First-principles data

Q: What does DFT (r2SCAN) give for V2AuAl (space group I4/mmm)?
A: The mean Bader basin volume (V) is 11.9 Å³, the mean Bader basin volume (Au) is 25.3 Å³ and the mean Bader basin volume (Al) is 10.3 Å³.

Task: estimate the r²SCAN+rVV10 result for the Mössbauer signal from 151Eu nuclei in C<sub>30</sub>H<sub>10</sub>Eu<sub>4</sub>O<sub>26</sub> (space group P-1).
Answer: mean isomer shift against EuF3 0.4 mm/s

Task: estimate the r²SCAN+D4 result for As<sub>2</sub>Se (space group P-3m1).
Answer: net moment 0.0 μB/atom

Q: What does DFT (r2SCAN) give for ErCo(CN)<sub>6</sub> (space group P6<sub>3</sub>/mmc)?
A: The distance to the next conduction band is 0.02 eV, the hole mass is 4.4 m_e, the hole density of states mass is 9.2 m_e and the effective density of valence states at 300 K is 7e+20 per cm³.

Task: estimate the r²SCAN+rVV10 shifted to the HSE06 gap result for the calcium indium telluride CaIn<sub>2</sub>Te<sub>4</sub> (space group I-4).
Answer: refractive index at long wavelengths 2.72, electronic permittivity 7.40, refractive index at 589 nm 3.08, birefringence at long wavelengths 0.267, birefringence at 589 nm 0.333 and onset of direct absorption at 1 per μm 2.43 eV

Task: estimate the DFT (r2SCAN) result for the Mg-Ni-Rh compound Mg<sub>8</sub>Ni<sub>2</sub>Rh (space group C2/m).
Answer: wavelength (dip in reflectance) 580 nm and reflectance (dip in reflectance) 54 %

Task: estimate the DFT (r2SCAN) result for CsLiBaP<sub>2</sub>O<sub>7</sub> (space group P2<sub>1</sub>/c).
Answer: electrons per atom (filled shells, Cs 5p) 6.0, band centre from the valence band top (filled shells, Cs 5p) -6.18 eV, electrons per atom (filled shells, Ba 5p) 5.9, band centre from the valence band top (filled shells, Ba 5p) -10.10 eV, electrons per atom (filled shells, P 3p) 1.1 and band centre from the valence band top (filled shells, P 3p) -4.79 eV

Task: estimate the DFT (r2SCAN) result for the Ti-Co-Cu compound Ti<sub>6</sub>CoCu (space group I4/mmm).
Answer: volume 15 Å³/atom

Task: estimate the DFT (r2SCAN) result for dhcp La.
Answer: colour CIELAB (L*) 89, colour CIELAB (a*) -2, colour CIELAB (b*) 2 and colour CIELAB (C*) 3

Task: estimate the DFT (r2SCAN) result for CsCd(SCN)<sub>3</sub> (space group P2<sub>1</sub>/c).
Answer: hole mass (at 2° from a) 6.5 m_e, hole mass (along b) 9.7 m_e and hole mass (at 2° from the normal to the ab plane) 16 m_e

Task: estimate the DFT (r2SCAN) result for the (100) surface of barium rhodium niobium oxide Ba<sub>3</sub>RhNb<sub>4</sub>O<sub>15</sub> (space group P4/mbm) (remark: perhaps lowered by a distortion).
Answer: surface energy 1.0 J/m2

Task: estimate the DFT (r2SCAN) result for the calcium vanadium oxide CaV<sub>2</sub>O<sub>6</sub> (space group Pmn2<sub>1</sub>).
Answer: nearest neighbours (V–O) 1.64 Å and nearest neighbours (Ca–O) 2.33 Å

Task: estimate the DFT (r2SCAN) result for the Hf-Fe compound Hf<sub>3</sub>Fe<sub>2</sub> (space group P4/mmm).
Answer: log moment slope with log volume 3.51 and hydrostatic bulk modulus 134 GPa

Task: estimate the MACE-MPA-0 (machine-learned potential) result for Al<sub>2</sub>AsSb (space group Aem2).
Answer: bulk modulus 62 GPa

Q: What does DD-RSH-CAM+SOC give for the barium gallium niobium oxide Ba<sub>2</sub>GaNbO<sub>6</sub> (space group Fm-3m)?
A: The computed band gap is 6.0 eV.

Q: What does DFT (r2SCAN) give for the Mg-Pd-Ga compound Mg<sub>17</sub>PdGa<sub>11</sub> (space group Cm)?
A: The states at the Fermi level per eV per atom of its element (Pd 4d) is 0.20, the states at the Fermi level per eV per atom of its element (Ga 4s) is 0.11 and the states at the Fermi level per eV per atom of its element (Ga 4p) is 0.35.

Q: What does r²SCAN with HSE06 band edges give for Zn on In's site in CrVO4-type InPO4 (space group Cmcm) (remark: further charges may be stable)?
A: The transition level above valence band (0/-1) is 1.49 eV and the transition level below conduction band (0/-1) is 2.97 eV.

Task: estimate the hybrid DFT (HSE06) result for MgMnSe2 (space group P-4m2) (at 1.5 GPa).
Answer: net moment 1.2 μB/atom

Task: estimate the DFT (r2SCAN) result for the manganese iron sulfide MnFe<sub>3</sub>S<sub>4</sub> (space group P-43m).
Answer: Curie Weiss temperature -2030 K

Task: estimate the hybrid DFT (HSE06) result for the (001) surface of Ru-Ni compound Ru<sub>4</sub>Ni<sub>3</sub> (space group C2/m) (15.2 Å thick film).
Answer: work function 4.8 eV

Task: estimate the DFT (r2SCAN) result for the (11-21) surface of Ca-Pd-Pb compound CaPdPb (space group P-62m).
Answer: surface energy 0.7 J/m2

Q: What does DFT (r2SCAN) give for SrCu<sub>2</sub>(SeO<sub>3</sub>)<sub>2</sub>Cl<sub>2</sub> (space group P2<sub>1</sub>)?
A: The shear modulus is 24.2 GPa, the Young's modulus is 61.8 GPa, the Poisson ratio is 0.28, the density is 4.30 g/cm³, the hydrostatic bulk modulus is 45.7 GPa and the universal anisotropy index is 0.75.

Task: estimate the r²SCAN+rVV10 result for Rb<sub>2</sub>HgGeBr<sub>6</sub> (space group R-3).
Answer: electron mass (in the ab plane) 0.23 m_e and electron mass (along c) 0.28 m_e

Q: What does r²SCAN+rVV10 shifted to the HSE06 gap give for SnGe<sub>2</sub>Se<sub>3</sub> (space group P2<sub>1</sub>/m)?
A: The refractive index at long wavelengths is 3.90, the electronic permittivity is 15.2, the refractive index at 589 nm is 5.17, the birefringence at long wavelengths is 0.261, the birefringence at 589 nm is 1.091 and the onset of direct absorption at 1 per μm is 1.21 eV.

Task: estimate the DFT (PBEsol) result for the hafnium cadmium carbide Hf<sub>3</sub>CdC<sub>2</sub> (space group P6<sub>3</sub>/mmc).
Answer: volume 16 Å³/atom

Q: What does DFT (r2SCAN) give for the silver technetium fluoride Ag<sub>6</sub>TcF<sub>12</sub> (space group R-3)?
A: The electrons per atom (filled shells, Ag 4d) is 9.7, the band centre from the Fermi level (filled shells, Ag 4d) is -1.72 eV, the electrons per atom (filled shells, Tc 4d) is 4.5, the band centre from the Fermi level (filled shells, Tc 4d) is -4.01 eV, the electrons per atom (filled shells, F 2p) is 5.6 and the band centre from the Fermi level (filled shells, F 2p) is -4.54 eV.

Task: estimate the mTASK result for Sr<sub>4</sub>As<sub>2</sub>N (space group I4/mmm) (remark: doubtful: the average over energy may be far from the value at the Fermi level itself, and can even change the other way).
Answer: density of states within about 0.2 eV of the Fermi level 0.634 states/eV per atom

Q: What does r²SCAN+U give for BaSrPbMn<sub>2</sub>Al<sub>9</sub>O<sub>20</sub> (space group P1)?
A: The electrons per atom (filled shells, Ba 5p) is 5.9, the band centre from the valence band top (filled shells, Ba 5p) is -11.27 eV, the electrons per atom (filled shells, Pb 6s) is 1.8, the band centre from the valence band top (filled shells, Pb 6s) is -5.72 eV, the electrons per atom (filled shells, Pb 6p) is 0.9 and the band centre from the valence band top (filled shells, Pb 6p) is -3.43 eV.

Q: What does r²SCAN+U give for CaLaFeCrO<sub>6</sub> (space group Pc)?
A: The field gradient Vzz (Ca) is -1.94 ×10²¹ V/m², the field gradient's asymmetry (Ca) is 0.65, the quadrupole coupling size (Ca) is 1.91 MHz, the highest NQR line (Ca) is 0.392 MHz, the field gradient Vzz (La) is -8.65 ×10²¹ V/m² and the field gradient's asymmetry (La) is 0.78.

Task: estimate the DFT (r2SCAN) result for ZrPt3 (space group R-3m).
Answer: net moment 0.0 μB/atom

Task: estimate the r²SCAN+rVV10 with HSE06 band edges result for a WS<sub>2</sub>/BiClTe van der Waals heterostructure (remark: this method failed a lab check: barrier for holes).
Answer: hole barrier from the lower sheet into the upper -0.121 eV

Task: estimate the DFT (r2SCAN) result for the cesium thulium oxide CsTmO<sub>2</sub> (space group R-3m).
Answer: hole mass (in the ab plane) 2.8 m_e and hole mass (along c) 1.2 m_e